## monoclinic Na2LaAcS4 (P2/m, No. 10)
r2SCAN+rVV10 results
calculated direct band gap: 2.97 eV
calculated E_g^SOC: 2.87 eV

## trigonal barium orthothiophosphate (P-3m1, No. 164)
r2SCAN+rVV10 results
Ba 5p orbital occupancy per atom: 6.0
occupied Ba 5p band centre relative to the VBM: -12.24 eV
P 3p orbital occupancy per atom: 2.8
S 3p orbital occupancy per atom: 4.9
occupied S 3p band centre relative to the VBM: -2.17 eV

## (10-10)-oriented hexagonal Os2TiAl surface (P6_3/mmc, No. 194)
r²SCAN results
surface energy σ: 2.1 J m⁻²

## rhombohedral Sr3RhCmO6 (R-3c, No. 167)
r2SCAN shifted to the HSE06 gap results
direct absorption edge (α = 1 μm⁻¹): 3.83 eV
calculated blueshift of the absorption onset from the bandgap: 0.12 eV
direct absorption edge (α = 10 μm⁻¹): 4.25 eV
α at 589 nm (direct transitions only): 0.00 per μm
ideal solar cell efficiency for a 0.5 μm thick absorber with direct absorption only: 0.2 %

## monoclinic FrIn5S8 (C2/m, No. 12)
r²SCAN results
zz component of the Fr electric-field-gradient tensor in its principal axis system: -16.0 ×10²¹ V/m²
EFG asymmetry parameter η at the Fr site: 0.92

## orthorhombic cadmium aluminate (Pnma, No. 62)
GGA-PBEsol results
wavenumber of the lowest-lying optical phonon at the Brillouin zone centre (negative if imaginary): 73.22 cm-1
average high-frequency dielectric constant: 4.117
mean long-wavelength refractive index: 2.029

## tetragonal Mg2SnSiP4 (I-4, No. 82), at a temperature of 300 K
r²SCAN results
lattice thermal conductivity along the a axis within a single 100 nm grain: 7.2 W/m-K
intragranular κ_lat along the b axis (grain size 100 nm): 7.2 W/m-K
κ_L along c in a single 100 nm grain: 6.1 W/m-K

## Ba2InO3F (P4/nmm)
r²SCAN results
bulk modulus divided by modulus of rigidity: 2.38
longitudinal acoustic velocity: 4.76 km/s
transverse speed of sound: 2.47 km/s
mean sound velocity v_m: 2.77 km/s
Θ_D: 318 K
κ_min: 0.81 W/m-K

## monoclinic Fe4Ni5Pt (C2/m, No. 12)
r²SCAN results
Fermi-level density of states: 0.60 per eV per atom

## monoclinic strontium hafnium sulfide (P2_1/m, No. 11)
r²SCAN results
convex hull distance ΔE_hull: 68 meV atom⁻¹
crystal binding energy relative to isolated atoms: 5.43 eV per atom
volumetric mass density: 4.91 g cm⁻³
DFT+SOC formation energy: -2.028 eV per atom

## tetragonal PrCuSb2 (P4/nmm, No. 129)
r²SCAN results
volumetric mass density: 7.60 g cm⁻³

## tetragonal Hf3SiO8 (I-42m, No. 121)
r²SCAN results
remark: doubtful: two programs disagree under PBEsol
E_form: -3.6 eV per atom